Computed values

r2SCAN+rVV10 run on Bi4InSe7 in P-3m1, #164 finished: formation energy = -0.44 eV/atom
r2SCAN meta-GGA run on CoxSc1−xPt3 (x = 0.25) in Pm-3m, #221, substitutionally disordered alloy finished: formation energy = -0.85 eV/atom
r2SCAN+rVV10 run on SrBi2O4 in Pbam finished: formation energy = -1.79 eV/atom
BEEF-vdW run on Ti4Co2AgIn4 in P2/m, #10 finished: formation energy = -0.18 eV/atom
r2SCAN meta-GGA run on Sc6Ni2Ag in Immm, #71 finished: formation energy = -0.28 eV/atom
r2SCAN meta-GGA run on AuTiS2 in R-3m finished: formation energy = -1.06 eV/atom
r2SCAN meta-GGA run on V6Mo5Mn in Immm, #71 finished: formation energy = -0.12 eV/atom
SOGGA run on CsPH2 in Imm2, #44 finished: formation energy = -0.27 eV/atom